germanium tetrafluoride (Fdd2, no. 43) by PBEsol+D3 (remark: doubtful: it relaxed to a cell whose proportions differ from the given one's by over 8%) -> conventional cell volume (40 atoms) 607.4 Å³
GST124 (I-4m2, no. 119) by MACE-MPA-0 (machine-learned potential) -> conventional cell volume (14 atoms) 449.2 Å³
TiMo2CN2 (P-6m2, no. 187) by GGA-PBEsol -> conventional cell volume 58.86 Å³, number of atoms in the cell 6
Ti2NbGa (Fm-3m, no. 225) by rMS-RPBEl -> conventional cell volume 262.7 Å³, number of atoms in the cell 16
WRu5 (P-62m) by r²SCAN -> conventional cell volume (Z = 1) 83.24 Å³
copper zinc germanium selenide (C2, no. 5) by PET-MAD-S 1.6 (machine-learned potential) -> conventional cell volume 349.4 Å³, number of formula units Z 2
KIrS2 (R-3m) by MACE-MPA-0 (machine-learned potential) -> conventional cell volume (hexagonal axes) 249.1 Å³, number of atoms in the cell 12
HgCd3STe3 (R3m, no. 160) by MACE-MPA-0 (machine-learned potential) -> conventional cell volume (hexagonal axes) 820.1 Å³, number of formula units Z 3
α-MoB2 (P6/mmm) by PET-OMat-S (machine-learned potential) -> conventional cell volume (3 atoms) 26.39 Å³
CsGeBiI6 (P-31c, no. 163) by MACE-MPA-0 (machine-learned potential) -> conventional cell volume (Z = 2) 959.0 Å³
magnesium chloride (P42/mnm, no. 136) by PBEsol+D3 -> conventional cell volume 126.4 Å³, number of atoms in the cell 6
Hf2Sn2S7Te (Cm) by rev-vdW-DF2 -> conventional cell volume (24 atoms) 578.1 Å³
C12H8O3S (P-1, no. 2) by r2SCAN+rVV10 -> conventional cell volume 472.8 Å³, number of formula units Z 2
wurtzite CuCl (P63mc) by GGA-PBE -> conventional cell volume (4 atoms) 80.25 Å³, volume per atom 20.06 Å³
HfV2WN2 (P4mm, no. 99) by MACE-MPA-0 (machine-learned potential) -> conventional cell volume (Z = 1) 71.04 Å³
Sc3BO6 (Pnma, no. 62) by HSE -> conventional cell volume 432.4 Å³, number of atoms in the cell 40, volume per atom 10.81 Å³
KAg2SbS4 (P3221, no. 154) by r2SCAN+rVV10 -> conventional cell volume (Z = 3) 615.6 Å³
NbFeZn2 (P4/mmm, no. 123) by GGA-PBEsol -> conventional cell volume 55.44 Å³, number of formula units Z 1
BaZn4Ge2Si (P4/mmm, no. 123) by r²SCAN -> conventional cell volume 157.0 Å³, number of formula units Z 1
GeSi3O8 (P3) by rigid-ion Morse (force field) -> conventional cell volume (12 atoms) 211.3 Å³, volume per atom 17.61 Å³
ScInN2 (P-3m1, no. 164) by GGA-PBEsol -> conventional cell volume 142.1 Å³, number of formula units Z 3
Rh5Ir (P4/mmm, no. 123) by MS-PBEl -> conventional cell volume (Z = 1) 82.21 Å³
ZrNbIn2 (P4/mmm, no. 123) by r²SCAN -> conventional cell volume 82.44 Å³, number of formula units Z 1, volume per atom 20.61 Å³
fluorite-type Al2Cu (Fm-3m, no. 225) by DFT-LDA -> conventional cell volume 182.8 Å³, number of atoms in the cell 12